With SevenNet-0 (machine-learned potential), we obtain for LiSbOSe (R3m) a volume of the unit cell (hexagonal axes) of 209.1 Å³ and a number of atoms in the cell of 12.

With SevenNet-0 (machine-learned potential), we obtain for Zr2SiGeO8 (I-4m2) a conventional cell volume of 282.6 Å³ and a number of atoms in the cell of 24.

Calculations on Ta3Ru2Al (P4/mmm) with r²SCAN yield a volume of the conventional unit cell of 97.40 Å³ and a number of formula units Z of 1.

Calculations on Ti2MoCN2 (I4mm) with GGA-PBEsol yield a cell volume V (12 atoms) of 116.0 Å³.

With r²SCAN+rVV10, we obtain for graphite (carbon) (P63/mmc) a cell volume of 34.88 Å³ and a number of atoms in the cell of 4.

With r²SCAN, we obtain for NaZnBi (P63/mmc) a volume of the unit cell (6 atoms) of 167.9 Å³ and a volume per atom of 27.98 Å³.

Calculations on Hf2TaNbN2 (P4mm) with r²SCAN yield a unit cell volume of 84.51 Å³ and a number of atoms in the cell of 6.

With r²SCAN+D3, we obtain for rock-salt CsH (Fm-3m) a cell volume V of 252.6 Å³, a number of atoms in the cell of 8 and a volume per atom of 31.57 Å³.

With r²SCAN+D4, we obtain for Ta2O4(TeO3) (C2) a unit-cell volume of 528.0 Å³, a number of atoms in the cell of 40 and a volume per atom of 13.20 Å³.

With r²SCAN+D3(BJ), we obtain for V2TiMoS8 (Pmm2) a volume of the unit cell of 213.6 Å³ and a number of atoms in the cell of 12.

With r²SCAN, we obtain for Mg2ZrTaN4 (P2/m) a unit-cell volume (8 atoms) of 87.02 Å³ and a volume per atom of 10.88 Å³.

With r²SCAN, we obtain for Pd5GaAl2 (Cmmm) a conventional cell volume of 230.2 Å³, a number of formula units Z of 2 and a volume per atom of 14.39 Å³.

With r²SCAN+rVV10, we obtain for Ba2As3P4Br (P21/m) a unit cell volume of 543.4 Å³ and a number of atoms in the cell of 20.

With rev-vdW-DF2, we obtain for Bi4Ge3O12 (I4/mmm) a volume of the unit cell (Z = 2) of 461.4 Å³.

Calculations on Mg6Ag5Tl (P4/mmm) with r²SCAN yield a unit cell volume (Z = 1) of 227.9 Å³.

With MACE-MPA-0 (machine-learned potential), we obtain for Ga3Al2SbAs4 (R3m) a unit cell volume (hexagonal axes) of 738.1 Å³ and a number of formula units Z of 3.